Simulation summary

r2SCAN meta-GGA run on Li5ReN4 (space group Pmmn) finished: rms atomic displacement of lithium per Cartesian direction at 0 K = 0.082 Å, rms atomic displacement of rhenium per Cartesian direction at 0 K = 0.028 Å, rms atomic displacement of nitrogen per Cartesian direction at 0 K = 0.056 Å
r²SCAN+rVV10 run on Sc3SbTe2 (space group Immm) finished: rms atomic displacement of scandium per Cartesian direction at 0 K = 0.053 Å, rms atomic displacement of antimony per Cartesian direction at 0 K = 0.038 Å, rms atomic displacement of tellurium per Cartesian direction at 0 K = 0.038 Å